DFT results

Ru3FeSc4 [I4/mmm, tetragonal] by r²SCAN => average QTAIM charge of Sc 1.47 e, average QTAIM charge of Fe -0.84 e, average QTAIM charge of Ru -1.68 e
Sr5Ag2O8 [I4/mmm] by r²SCAN => percent change in lattice parameter a per 1% change in volume 0.30, per cent change in c-axis length for a unit-cell volume change of 1 per cent 0.39
VMnTlBr6 [C2, monoclinic] by r2SCAN+U+rVV10 => effective density of states in the valence band at 300 K 3.1e+19 cm^-3, energy offset ΔE to the next same-spin valence band 0.35 eV, depth of the opposite-spin valence-band top below the VBM 0.36 eV
ScCuGa5 [P4/mmm] by r²SCAN => Sc 3d contribution to N(EF) in states per eV per Sc atom 0.54, Cu 3d contribution to N(EF) in states per eV per Cu atom 0.14, Ga 4s contribution to N(EF) in states per eV per Ga atom 0.095, Ga 4p contribution to N(EF) in states per eV per Ga atom 0.23